According to DFT (r2SCAN), LaCuO₂ [P6₃/mmc] (+1% biaxial strain in the (0001) plane, other dimensions held) has a mean nearest-neighbor separation of 1.972 Å, a minimum first-shell coordination distance d_min of O of 1.809 Å and a maximum distance from O to its first-shell neighbors of 1.809 Å. According to hybrid DFT (HSE06), Cs₂TlAlCl₆ [Fm-3m] (+1.5% biaxial strain in the (111) plane, other dimensions held) has a mean nearest-neighbor separation of 2.721 Å, a minimum first-shell coordination distance d_min of Cl of 2.344 Å and a maximum distance from Cl to its first-shell neighbors of 2.344 Å.